Pd3Te8 in R-3
functional: DFT (r2SCAN)
unit cell volume (hexagonal axes): 846.1 Å³
number of formula units Z: 3

Ta$_8$Cd in I4/mmm
functional: DFT (PBEsol)
conventional cell volume (Z = 2): 322.1 Å³